Calculated properties

- Nd(BF4)3 (P63/m): r2SCAN shifted to the HSE06 gap (remark: 4f levels left out) direct absorption onset at α = 1 μm⁻¹ 10.30 eV, computed absorption onset relative to the band gap 0.08 eV, direct absorption onset at α = 10 μm⁻¹ 10.41 eV, direct-transition absorption coefficient α(589 nm) 0.00 per μm, ideal solar cell efficiency η (thickness L = 0.5 μm, direct absorption) 0.0 %
- monoclinic Na2CuCoF6 (P2_1/c, no. 14): r2SCAN+U shifted to the HSE06 gap direct absorption onset at α = 1 μm⁻¹ 3.61 eV, computed absorption onset relative to the band gap 0.38 eV, direct absorption onset at α = 10 μm⁻¹ 4.06 eV, direct-transition absorption coefficient α(589 nm) 0.00 per μm, ideal solar cell efficiency η (thickness L = 0.5 μm, direct absorption) 0.8 %
- monoclinic LiCrAs2O7 (C2, no. 5): r2SCAN+U shifted to the HSE06 gap direct absorption onset at α = 1 μm⁻¹ 4.98 eV, computed absorption onset relative to the band gap 0.22 eV, direct absorption onset at α = 10 μm⁻¹ 6.10 eV, direct-transition absorption coefficient α(589 nm) 0.00 per μm, ideal solar cell efficiency η (thickness L = 0.5 μm, direct absorption) 0.0 %
- monoclinic TlH2PO3Se (Cm, no. 8): r2SCAN shifted to the HSE06 gap direct absorption onset at α = 1 μm⁻¹ 3.92 eV, computed absorption onset relative to the band gap 0.01 eV, direct absorption onset at α = 10 μm⁻¹ 4.31 eV, direct-transition absorption coefficient α(589 nm) 0.00 per μm, ideal solar cell efficiency η (thickness L = 0.5 μm, direct absorption) 0.1 %
- Na2PbF6 (P-31m): r2SCAN shifted to the HSE06 gap direct absorption onset at α = 1 μm⁻¹ 5.71 eV, computed absorption onset relative to the band gap 0.06 eV, direct absorption onset at α = 10 μm⁻¹ 6.09 eV, direct-transition absorption coefficient α(589 nm) 0.00 per μm, ideal solar cell efficiency η (thickness L = 0.5 μm, direct absorption) 0.0 %
- monoclinic RbCd(SCN)3 (P2_1/c, no. 14): r2SCAN shifted to the HSE06 gap direct absorption onset at α = 1 μm⁻¹ 4.63 eV, computed absorption onset relative to the band gap 0.15 eV, direct absorption onset at α = 10 μm⁻¹ 5.08 eV, direct-transition absorption coefficient α(589 nm) 0.00 per μm, ideal solar cell efficiency η (thickness L = 0.5 μm, direct absorption) 0.0 %
- Na3AsF6 (P21/c): r2SCAN shifted to the HSE06 gap direct absorption onset at α = 1 μm⁻¹ 6.01 eV, computed absorption onset relative to the band gap 0.03 eV, direct absorption onset at α = 10 μm⁻¹ 6.07 eV, direct-transition absorption coefficient α(589 nm) 0.00 per μm, ideal solar cell efficiency η (thickness L = 0.5 μm, direct absorption) 0.0 %
- monoclinic Pd2P2O7 (C2/c, no. 15): r2SCAN shifted to the HSE06 gap direct absorption onset at α = 1 μm⁻¹ 3.00 eV, computed absorption onset relative to the band gap 0.14 eV, direct absorption onset at α = 10 μm⁻¹ 3.14 eV, direct-transition absorption coefficient α(589 nm) 0.00 per μm, ideal solar cell efficiency η (thickness L = 0.5 μm, direct absorption) 4.4 %
- triclinic TlHP2O6 (P-1, no. 2): r2SCAN shifted to the HSE06 gap direct absorption onset at α = 1 μm⁻¹ 5.90 eV, computed absorption onset relative to the band gap 0.32 eV, direct absorption onset at α = 10 μm⁻¹ 6.24 eV, direct-transition absorption coefficient α(589 nm) 0.00 per μm, ideal solar cell efficiency η (thickness L = 0.5 μm, direct absorption) 0.0 %
- monoclinic CdMoO2(PO4) (P2_1/c, no. 14): r2SCAN+U shifted to the HSE06 gap direct absorption onset at α = 1 μm⁻¹ 3.35 eV, computed absorption onset relative to the band gap 0.22 eV, direct absorption onset at α = 10 μm⁻¹ 4.66 eV, direct-transition absorption coefficient α(589 nm) 0.00 per μm, ideal solar cell efficiency η (thickness L = 0.5 μm, direct absorption) 1.8 %
- monoclinic C4H14N2O11S2U (C2/c, no. 15): r2SCAN+rVV10 shifted to the HSE06 gap direct absorption onset at α = 1 μm⁻¹ 4.34 eV, computed absorption onset relative to the band gap 0.03 eV, direct absorption onset at α = 10 μm⁻¹ 4.51 eV, direct-transition absorption coefficient α(589 nm) 0.00 per μm, ideal solar cell efficiency η (thickness L = 0.5 μm, direct absorption) 0.0 %
- orthorhombic FrBCl4 (Pmn2_1, no. 31): r2SCAN+rVV10 shifted to the HSE06 gap direct absorption onset at α = 1 μm⁻¹ 7.25 eV, computed absorption onset relative to the band gap 0.46 eV, direct absorption onset at α = 10 μm⁻¹ 7.82 eV, direct-transition absorption coefficient α(589 nm) 0.00 per μm, ideal solar cell efficiency η (thickness L = 0.5 μm, direct absorption) 0.0 %
- monoclinic LiPdF4 (P2_1/c, no. 14): r2SCAN shifted to the HSE06 gap direct absorption onset at α = 1 μm⁻¹ 2.89 eV, computed absorption onset relative to the band gap 0.08 eV, direct absorption onset at α = 10 μm⁻¹ 3.03 eV, direct-transition absorption coefficient α(589 nm) 0.00 per μm, ideal solar cell efficiency η (thickness L = 0.5 μm, direct absorption) 5.7 %
- rhombohedral RbLi6TaO6 (R-3m, no. 166): r2SCAN shifted to the HSE06 gap direct absorption onset at α = 1 μm⁻¹ 6.51 eV, computed absorption onset relative to the band gap 0.38 eV, direct absorption onset at α = 10 μm⁻¹ 6.64 eV, direct-transition absorption coefficient α(589 nm) 0.00 per μm, ideal solar cell efficiency η (thickness L = 0.5 μm, direct absorption) 0.0 %
- trigonal KCdSbBr6 (P312, no. 149): r2SCAN+rVV10 shifted to the HSE06 gap direct absorption onset at α = 1 μm⁻¹ 3.65 eV, computed absorption onset relative to the band gap 0.00 eV, direct absorption onset at α = 10 μm⁻¹ 3.80 eV, direct-transition absorption coefficient α(589 nm) 0.00 per μm, ideal solar cell efficiency η (thickness L = 0.5 μm, direct absorption) 0.7 %
- triclinic C13H21BrN2O (P-1, no. 2): r2SCAN+rVV10 shifted to the HSE06 gap direct absorption onset at α = 1 μm⁻¹ 4.67 eV, computed absorption onset relative to the band gap 0.03 eV, direct absorption onset at α = 10 μm⁻¹ 4.71 eV, direct-transition absorption coefficient α(589 nm) 0.00 per μm, ideal solar cell efficiency η (thickness L = 0.5 μm, direct absorption) 0.0 %
- monoclinic NaCuZn2Cl6 (C2/c, no. 15): r2SCAN+rVV10 shifted to the HSE06 gap direct absorption onset at α = 1 μm⁻¹ 4.18 eV, computed absorption onset relative to the band gap 0.54 eV, direct absorption onset at α = 10 μm⁻¹ 5.00 eV, direct-transition absorption coefficient α(589 nm) 0.00 per μm, ideal solar cell efficiency η (thickness L = 0.5 μm, direct absorption) 0.2 %
- Ba3(BO3)(PO4) (P63mc): r2SCAN shifted to the HSE06 gap direct absorption onset at α = 1 μm⁻¹ 5.80 eV, computed absorption onset relative to the band gap 0.80 eV, direct absorption onset at α = 10 μm⁻¹ 7.35 eV, direct-transition absorption coefficient α(589 nm) 0.00 per μm, ideal solar cell efficiency η (thickness L = 0.5 μm, direct absorption) 0.0 %
- Na3Fe5O9 (C2/c): r2SCAN+U shifted to the HSE06 gap direct absorption onset at α = 1 μm⁻¹ 3.73 eV, computed absorption onset relative to the band gap 0.08 eV, direct absorption onset at α = 10 μm⁻¹ 4.23 eV, direct-transition absorption coefficient α(589 nm) 0.00 per μm, ideal solar cell efficiency η (thickness L = 0.5 μm, direct absorption) 0.5 %
- monoclinic Rb3Y2InS6 (C2/m, no. 12): r2SCAN+rVV10 shifted to the HSE06 gap direct absorption onset at α = 1 μm⁻¹ 3.18 eV, computed absorption onset relative to the band gap 0.17 eV, direct absorption onset at α = 10 μm⁻¹ 3.42 eV, direct-transition absorption coefficient α(589 nm) 0.00 per μm, ideal solar cell efficiency η (thickness L = 0.5 μm, direct absorption) 2.8 %
- monoclinic NdYNBr3 (C2/m, no. 12): r2SCAN+rVV10 shifted to the HSE06 gap (remark: 4f levels left out) direct absorption onset at α = 1 μm⁻¹ 3.43 eV, computed absorption onset relative to the band gap 0.64 eV, direct absorption onset at α = 10 μm⁻¹ 4.11 eV, direct-transition absorption coefficient α(589 nm) 0.00 per μm, ideal solar cell efficiency η (thickness L = 0.5 μm, direct absorption) 1.1 %
- RaTe2O6 (Cmcm): r2SCAN shifted to the HSE06 gap direct absorption onset at α = 1 μm⁻¹ 4.16 eV, computed absorption onset relative to the band gap 0.85 eV, direct absorption onset at α = 10 μm⁻¹ 4.21 eV, direct-transition absorption coefficient α(589 nm) 0.00 per μm, ideal solar cell efficiency η (thickness L = 0.5 μm, direct absorption) 0.0 %
- Hg(ClO3)(OH) (Pbcm): r2SCAN+rVV10 shifted to the HSE06 gap direct absorption onset at α = 1 μm⁻¹ 4.65 eV, computed absorption onset relative to the band gap 0.23 eV, direct absorption onset at α = 10 μm⁻¹ 5.62 eV, direct-transition absorption coefficient α(589 nm) 0.00 per μm, ideal solar cell efficiency η (thickness L = 0.5 μm, direct absorption) 0.0 %
- trigonal Tl3Mn2GeCl9 (P-3m1, no. 164): r2SCAN+U+rVV10 shifted to the HSE06 gap direct absorption onset at α = 1 μm⁻¹ 4.04 eV, computed absorption onset relative to the band gap 0.33 eV, direct absorption onset at α = 10 μm⁻¹ 4.10 eV, direct-transition absorption coefficient α(589 nm) 0.00 per μm, ideal solar cell efficiency η (thickness L = 0.5 μm, direct absorption) 0.0 %